According to DFT (r2SCAN), YAgSeS [R-3m] has an electron DOS mass mde of 0.37 m_e, a 300 K effective density of conduction-band states NC of 5.6e+18 cm^-3, an energy separation to the next conduction band of 0.80 eV, an effective mass of a hole (m*h) of 1.3 m_e, a DOS effective mass m*_DOS (holes) of 4.0 m_e and an effective density of states in the valence band at 300 K of 2e+20 cm^-3.

At the r2SCAN+rVV10 level, CsLiTcBr6 [P312] shows an electron DOS mass mde of 12 m_e, a 300 K effective density of conduction-band states NC of 1e+21 cm^-3, a ΔE to next CB (same spin) of 0.00 eV, an effective mass of a hole (m*h) of 30 m_e, a DOS effective mass m*_DOS (holes) of 11 m_e and an effective density of states in the valence band at 300 K of 9.5e+20 cm^-3.

At the DFT (r2SCAN) level, BaB2O4 [R3c] shows an electron DOS mass mde of 0.53 m_e, a 300 K effective density of conduction-band states NC of 9.7e+18 cm^-3, an energy separation to the next conduction band of 0.77 eV, an effective mass of a hole (m*h) of 9.1 m_e, a DOS effective mass m*_DOS (holes) of 9.3 m_e and an effective density of states in the valence band at 300 K of 7.1e+20 cm^-3.

At the DFT (r2SCAN) level, Ca2MnN3 [C2/c] shows an electron DOS mass mde of 1.9 m_e, a 300 K effective density of conduction-band states NC of 6.5e+19 cm^-3, a ΔE to next CB (same spin) of 0.07 eV, an effective mass of a hole (m*h) of 2.6 m_e, a DOS effective mass m*_DOS (holes) of 2.9 m_e and an effective density of states in the valence band at 300 K of 1.3e+20 cm^-3.

At the r2SCAN+U level, Li3FeV(PO4)2F2 [P-1] shows an electron DOS mass mde of 10 m_e, a 300 K effective density of conduction-band states NC of 8e+20 cm^-3, a ΔE to next CB (same spin) of 1.27 eV, a DOS effective mass m*_DOS (holes) of 18 m_e, an effective density of states in the valence band at 300 K of 1.9e+21 cm^-3 and an energy separation to the next valence band of the same spin of 0.64 eV.

According to r2SCAN+rVV10, C22H24O6S2 [P-1] has an electron DOS mass mde of 5.9 m_e, a 300 K effective density of conduction-band states NC of 3.6e+20 cm^-3, an energy separation to the next conduction band of 0.06 eV, an effective mass of a hole (m*h) of 4.5 m_e, a DOS effective mass m*_DOS (holes) of 5.4 m_e and an effective density of states in the valence band at 300 K of 3.2e+20 cm^-3.

At the DFT (r2SCAN) level, CuMnPa2O8 [P1] shows an electron DOS mass mde of 10 m_e, a 300 K effective density of conduction-band states NC of 8.2e+20 cm^-3, a ΔE to next CB (same spin) of 0.13 eV, an effective mass of a hole (m*h) of 4.5 m_e, a DOS effective mass m*_DOS (holes) of 4.3 m_e and an effective density of states in the valence band at 300 K of 2.2e+20 cm^-3.

At the r2SCAN+U level, Ba2CuCr2F14 [C2/c] shows an electron DOS mass mde of 11 m_e, a 300 K effective density of conduction-band states NC of 9.2e+20 cm^-3, a ΔE to next CB (same spin) of 0.00 eV, an energy separation to the opposite-spin conduction band minimum of 2.01 eV, a DOS effective mass m*_DOS (holes) of 13 m_e and an effective density of states in the valence band at 300 K of 1.1e+21 cm^-3.

At the r2SCAN+rVV10 level, Ca2YAgTe4 [P2/m] shows an electron DOS mass mde of 0.79 m_e, a 300 K effective density of conduction-band states NC of 1.8e+19 cm^-3, an energy separation to the next conduction band of 1.30 eV, an effective mass of a hole (m*h) of 0.55 m_e, a DOS effective mass m*_DOS (holes) of 0.89 m_e and an effective density of states in the valence band at 300 K of 2.1e+19 cm^-3.

According to r2SCAN+rVV10, RbPt2S3 [P-3m1] has an electron DOS mass mde of 3.7 m_e, a 300 K effective density of conduction-band states NC of 1.8e+20 cm^-3, an energy separation to the next conduction band of 0.49 eV, an effective mass of a hole (m*h) of 2.0 m_e, a DOS effective mass m*_DOS (holes) of 7.9 m_e and an effective density of states in the valence band at 300 K of 5.5e+20 cm^-3.

At the r2SCAN+rVV10 level, Cs4HoY3Se8 [R-3m] shows an electron DOS mass mde of 1.1 m_e, a 300 K effective density of conduction-band states NC of 2.9e+19 cm^-3, an energy separation to the next conduction band of 0.00 eV, an effective mass of a hole (m*h) of 0.75 m_e, a DOS effective mass m*_DOS (holes) of 1.5 m_e and an effective density of states in the valence band at 300 K of 4.8e+19 cm^-3.

According to r2SCAN+rVV10, C9H10CuN6O [P-1] has an electron DOS mass mde of 17 m_e, a 300 K effective density of conduction-band states NC of 1.8e+21 cm^-3, a ΔE to next CB (same spin) of 0.00 eV, an energy separation to the opposite-spin conduction band minimum of 0.29 eV, an effective mass of a hole (m*h) of 26 m_e and a DOS effective mass m*_DOS (holes) of 9.5 m_e.

At the DFT (r2SCAN) level, calcium monosulfide [P6_3/mmc] shows an electron DOS mass mde of 1.3 m_e, a 300 K effective density of conduction-band states NC of 3.9e+19 cm^-3, an energy separation to the next conduction band of 1.49 eV, an effective mass of a hole (m*h) of 0.81 m_e, a DOS effective mass m*_DOS (holes) of 1.2 m_e and an effective density of states in the valence band at 300 K of 3.5e+19 cm^-3.

According to DFT (r2SCAN), Cs4NaPu3O12 [Im-3m] has an electron DOS mass mde of 1.8 m_e, a 300 K effective density of conduction-band states NC of 6.1e+19 cm^-3, a ΔE to next CB (same spin) of 0.36 eV, an energy separation to the opposite-spin conduction band minimum of 0.39 eV, an effective mass of a hole (m*h) of 5.8 m_e and a DOS effective mass m*_DOS (holes) of 3.3 m_e.

According to r2SCAN+rVV10, KNaPt(CN)4·3H2O [Cc] has an electron DOS mass mde of 1.9 m_e, a 300 K effective density of conduction-band states NC of 6.6e+19 cm^-3, an energy separation to the next conduction band of 2.70 eV, an effective mass of a hole (m*h) of 0.36 m_e, a DOS effective mass m*_DOS (holes) of 3.7 m_e and an effective density of states in the valence band at 300 K of 1.8e+20 cm^-3.

According to DFT (r2SCAN), AgSeO4 [P-1] has an electron DOS mass mde of 10 m_e, a 300 K effective density of conduction-band states NC of 8e+20 cm^-3, a ΔE to next CB (same spin) of 0.11 eV, an effective mass of a hole (m*h) of 4.3 m_e, a DOS effective mass m*_DOS (holes) of 6.7 m_e and an effective density of states in the valence band at 300 K of 4.3e+20 cm^-3.

According to DFT (r2SCAN), Mg3SeO6 [R-3] has an electron DOS mass mde of 0.56 m_e, a 300 K effective density of conduction-band states NC of 1e+19 cm^-3, an energy separation to the next conduction band of 0.96 eV, an effective mass of a hole (m*h) of 6.4 m_e, a DOS effective mass m*_DOS (holes) of 13 m_e and an effective density of states in the valence band at 300 K of 1.2e+21 cm^-3.

According to r2SCAN+rVV10, Ga2GeBr8 [C2/m] has an electron DOS mass mde of 1.3 m_e, a 300 K effective density of conduction-band states NC of 3.8e+19 cm^-3, an energy separation to the next conduction band of 0.43 eV, an effective mass of a hole (m*h) of 2.6 m_e, a DOS effective mass m*_DOS (holes) of 3.8 m_e and an effective density of states in the valence band at 300 K of 1.8e+20 cm^-3.

According to r2SCAN+U, Ra2CrUO6 [Fm-3m] has an electron DOS mass mde of 5.4 m_e, a 300 K effective density of conduction-band states NC of 3.2e+20 cm^-3, a ΔE to next CB (same spin) of 0.00 eV, an energy separation to the opposite-spin conduction band minimum of 0.16 eV, a DOS effective mass m*_DOS (holes) of 29 m_e and an effective density of states in the valence band at 300 K of 3.9e+21 cm^-3.

At the DFT (r2SCAN) level, BaMg2(PO4)2 [R-3] shows an electron DOS mass mde of 0.44 m_e, a 300 K effective density of conduction-band states NC of 7.4e+18 cm^-3, an energy separation to the next conduction band of 1.37 eV, an effective mass of a hole (m*h) of 3.7 m_e, a DOS effective mass m*_DOS (holes) of 6.4 m_e and an effective density of states in the valence band at 300 K of 4e+20 cm^-3.

At the DFT (r2SCAN) level, PtAlTaO6 [P4_2nm] shows an electron DOS mass mde of 0.59 m_e, a 300 K effective density of conduction-band states NC of 1.1e+19 cm^-3, an energy separation to the next conduction band of 0.64 eV, an effective mass of a hole (m*h) of 2.9 m_e, a DOS effective mass m*_DOS (holes) of 6.8 m_e and an effective density of states in the valence band at 300 K of 4.5e+20 cm^-3.

According to DFT (r2SCAN), MgIn2HfO6 [R3] has an electron DOS mass mde of 0.34 m_e, a 300 K effective density of conduction-band states NC of 5e+18 cm^-3, an energy separation to the next conduction band of 2.53 eV, an effective mass of a hole (m*h) of 4.8 m_e, a DOS effective mass m*_DOS (holes) of 7.2 m_e and an effective density of states in the valence band at 300 K of 4.8e+20 cm^-3.

At the DFT (r2SCAN) level, Rb3TcN3 [P21/c] shows an electron DOS mass mde of 3.1 m_e, a 300 K effective density of conduction-band states NC of 1.3e+20 cm^-3, an energy separation to the next conduction band of 0.00 eV, an effective mass of a hole (m*h) of 6.1 m_e, a DOS effective mass m*_DOS (holes) of 8.5 m_e and an effective density of states in the valence band at 300 K of 6.3e+20 cm^-3.

At the DFT (r2SCAN) level, GdY3(PO4)4 [Cm] shows an electron DOS mass mde of 44 m_e, a 300 K effective density of conduction-band states NC of 7.3e+21 cm^-3, a ΔE to next CB (same spin) of 0.00 eV, an energy separation to the opposite-spin conduction band minimum of 1.30 eV, an effective mass of a hole (m*h) of 3.3 m_e and a DOS effective mass m*_DOS (holes) of 4.1 m_e.